Crystal; Space group; Case; Functional; Remark; Result
Y8Ru intermetallic; P-62m; -; DFT (r2SCAN); -; "ΔE_hull 72 meV/atom; cohesive energy per atom 4.42 eV/atom; N(EF) 0.86 per eV per atom; Sommerfeld parameter γ from the bare DOS at EF 18.18 mJ/(mol K²); ρ 4.97 g cm⁻³"
SnY6As2S3; C2/m; -; DFT (r2SCAN); -; "ΔE_hull 44 meV/atom; cohesive energy per atom 5.42 eV/atom; N(EF) 0.31 per eV per atom; Sommerfeld parameter γ from the bare DOS at EF 8.8 mJ/(mol K²); ρ 5.20 g cm⁻³; formation energy with SOC -1.875 eV/atom"
amorphous Zr54Cu28Al18 alloy (at.%); -; -; DFT (r2SCAN); a learned potential made the glass; "N(EF) 0.82 per eV per atom; noninteracting Sommerfeld coefficient 2.3 ×10⁻⁴ k_B/K per atom"
Pd5In6 intermetallic; Immm; -; DFT (r2SCAN); -; "ΔE_hull 22 meV/atom; cohesive energy per atom 3.72 eV/atom; N(EF) 0.29 per eV per atom; Sommerfeld parameter γ from the bare DOS at EF 7.6 mJ/(mol K²); ρ 9.93 g cm⁻³"
magnesium beryllium telluride MgBeTe2; I-42d; -; r2SCAN+rVV10, harmonic, at constant volume; -; harmonic heat capacity CV at 298 K (r2SCAN) 88.8 J/(mol K)
Cu3CrTe2S2; Cmm2; -; DFT (r2SCAN); -; "ΔE_hull 116 meV/atom; cohesive energy per atom 3.52 eV/atom; N(EF) 0.27 per eV per atom; Sommerfeld parameter γ from the bare DOS at EF 5.12 mJ/(mol K²); ρ 5.19 g cm⁻³; formation energy with SOC -0.319 eV/atom"
copper gallium tungsten oxide CuGaW2O6; R3; -0.8% (0001) biaxial strain; PBEsol+DMFT; -; Sommerfeld coefficient γ 12.79 mJ/(mol K²)
BAsO3; P21/c; -; r2SCAN+rVV10; -; "CV at 50 K 14.5 J/(mol K); CV at 100 K 33.5 J/(mol K); CV at 200 K 60.5 J/(mol K); CV at 298 K 78.0 J/(mol K); CV at 600 K 105.0 J/(mol K); CV at 1000 K 116.5 J/(mol K)"
magnesium palladium antimonide MgPd9Sb2; P4/mmm; -; DFT (r2SCAN); -; "ΔE_hull 12 meV/atom; cohesive energy per atom 4.08 eV/atom; N(EF) 0.23 per eV per atom; Sommerfeld parameter γ from the bare DOS at EF 6.5 mJ/(mol K²); ρ 10.68 g cm⁻³; formation energy with SOC -0.428 eV/atom"
lanthanum palladium selenide LaPd3Se4; Pm-3n; -; r2SCAN, quasi-harmonic to first order, at constant pressure, with the electrons' part, if any; -; constant-pressure heat capacity Cp at 300 K computed with the r2SCAN functional 195.2 J/(mol K)
La4PtSn intermetallic; P2_1/m; -; DFT (r2SCAN); -; "ΔE_hull 71 meV/atom; cohesive energy per atom 4.88 eV/atom; N(EF) 0.91 per eV per atom; Sommerfeld parameter γ from the bare DOS at EF 12.84 mJ/(mol K²); ρ 7.22 g cm⁻³; formation energy with SOC -0.769 eV/atom"
hafnium molybdenum selenide Hf3MoSe6; R-3; -; PBEsol+DMFT; -; Sommerfeld coefficient γ 34.29 mJ/(mol K²)
Ir2Zn intermetallic; C2/m; -; DFT (r2SCAN); -; "ΔE_hull 61 meV/atom; cohesive energy per atom 5.34 eV/atom; N(EF) 0.76 per eV per atom; Sommerfeld parameter γ from the bare DOS at EF 5.40 mJ/(mol K²); ρ 17.73 g cm⁻³; formation energy with SOC -0.100 eV/atom"
Ag3IrBr7; Cm; -; r2SCAN+rVV10; -; "ΔE_hull 56 meV/atom; cohesive energy per atom 2.84 eV/atom; N(EF) 0.31 per eV per atom; Sommerfeld parameter γ from the bare DOS at EF 8.1 mJ/(mol K²); ρ 5.80 g cm⁻³; formation energy with SOC -0.336 eV/atom"
Y3CoGe2; Pnma; -; DFT (r2SCAN); -; "ΔE_hull 49 meV/atom; cohesive energy per atom 4.91 eV/atom; N(EF) 0.45 per eV per atom; Sommerfeld parameter γ from the bare DOS at EF 6.36 mJ/(mol K²); ρ 5.85 g cm⁻³"
strontium rhodium indium boride Sr2Rh5InB2; P4/mbm; -; DFT (r2SCAN); -; "ΔE_hull 63 meV/atom; cohesive energy per atom 5.04 eV/atom; N(EF) 0.36 per eV per atom; Sommerfeld parameter γ from the bare DOS at EF 8.6 mJ/(mol K²); ρ 8.82 g cm⁻³"
MoPt6Al intermetallic; P4/mmm; -; DFT (r2SCAN); -; "ΔE_hull 56 meV/atom; cohesive energy per atom 5.88 eV/atom; N(EF) 0.52 per eV per atom; Sommerfeld parameter γ from the bare DOS at EF 9.84 mJ/(mol K²); ρ 17.83 g cm⁻³; formation energy with SOC -0.452 eV/atom"
silver magnesium indium selenide Ag2MgInSe4; I-4; -; r2SCAN+rVV10; -; "ΔE_hull 92 meV/atom; cohesive energy per atom 3.25 eV/atom; N(EF) 0.78 per eV per atom; Sommerfeld parameter γ from the bare DOS at EF 14.80 mJ/(mol K²); ρ 5.21 g cm⁻³"
Ti2IrAg; P4/mmm; on the lattice of Sc2IrAg; PBEsol+DMFT; -; Sommerfeld coefficient γ 16.760 mJ/(mol K²)
paramelaconite (Cu4O3); -; -; DFT (r2SCAN); -; "phonon entropy at 50 K 18.9 J/(mol K); phonon entropy at 100 K 56.7 J/(mol K); phonon entropy at 200 K 121.1 J/(mol K); phonon entropy at 298 K 172.2 J/(mol K); phonon entropy at 600 K 280.0 J/(mol K); phonon entropy at 1000 K 365.4 J/(mol K)"
Ba3AlF9; Pnma; -; DFT (r2SCAN); -; "CV at 50 K 77 J/(mol K); CV at 100 K 160 J/(mol K); CV at 200 K 246 J/(mol K); CV at 298 K 281 J/(mol K); CV at 600 K 312 J/(mol K); CV at 1000 K 320 J/(mol K)"
1T-VTe2; P-3m1; -1.5% (0001) biaxial strain; PBEsol+DMFT; -; Sommerfeld coefficient γ 15.120 mJ/(mol K²)
C2H6N4O4PRb; Fdd2; -; r2SCAN+rVV10; -; "phonon entropy at 50 K 27 J/(mol K); phonon entropy at 100 K 77 J/(mol K); phonon entropy at 200 K 164 J/(mol K); phonon entropy at 298 K 238 J/(mol K); phonon entropy at 600 K 418 J/(mol K); phonon entropy at 1000 K 590 J/(mol K)"
zirconium osmium nitride Zr4Os2N; Fd-3m; -; DFT (r2SCAN); -; "ΔE_hull 32 meV/atom; cohesive energy per atom 7.17 eV/atom; N(EF) 0.33 per eV per atom; Sommerfeld parameter γ from the bare DOS at EF 5.39 mJ/(mol K²); ρ 10.61 g cm⁻³; formation energy with SOC -0.915 eV/atom"
copper aluminum silicide Cu5AlSi; Cmcm; -; DFT (r2SCAN); -; "ΔE_hull 95 meV/atom; cohesive energy per atom 4.01 eV/atom; N(EF) 0.23 per eV per atom; Sommerfeld parameter γ from the bare DOS at EF 3.78 mJ/(mol K²); ρ 7.12 g cm⁻³"
V4Cr3 intermetallic; Cm; -; DFT (r2SCAN); -; "ΔE_hull 42 meV/atom; cohesive energy per atom 4.12 eV/atom; N(EF) 1.06 per eV per atom; Sommerfeld parameter γ from the bare DOS at EF 17.43 mJ/(mol K²); ρ 6.73 g cm⁻³"
Fe3GaZn2 intermetallic; P4/mmm; -; PBEsol+DMFT; -; Sommerfeld coefficient γ 112.20 mJ/(mol K²)
Ba4AsSeBr2; P2/m; -; r2SCAN+rVV10; -; "ΔE_hull 0.0 meV/atom; cohesive energy per atom 4.25 eV/atom; N(EF) 0.29 per eV per atom; Sommerfeld parameter γ from the bare DOS at EF 5.52 mJ/(mol K²); ρ 4.90 g cm⁻³"
Pd3S; Cmcm; -; DFT (r2SCAN); -; "heat capacity per unit mass at 300 K 0.273 J g⁻¹ K⁻¹; molar electronic heat capacity Ce 1.2 J/(mol K)"
ordered NiTe0.5Se0.5; Cm; -; DFT (r2SCAN); -; "ΔE_hull 74 meV/atom; cohesive energy per atom 3.73 eV/atom; N(EF) 0.61 per eV per atom; Sommerfeld parameter γ from the bare DOS at EF 2.88 mJ/(mol K²); ρ 6.67 g cm⁻³; formation energy with SOC -0.195 eV/atom"
La4PtAl intermetallic; P2_1/m; -; DFT (r2SCAN); -; "ΔE_hull 78 meV/atom; cohesive energy per atom 4.72 eV/atom; N(EF) 0.99 per eV per atom; Sommerfeld parameter γ from the bare DOS at EF 13.98 mJ/(mol K²); ρ 7.27 g cm⁻³; formation energy with SOC -0.544 eV/atom"
Y8C3S; R-3m; -; r2SCAN+rVV10; -; "ΔE_hull 49 meV/atom; cohesive energy per atom 5.77 eV/atom; N(EF) 0.54 per eV per atom; Sommerfeld parameter γ from the bare DOS at EF 15.4 mJ/(mol K²); ρ 4.53 g cm⁻³"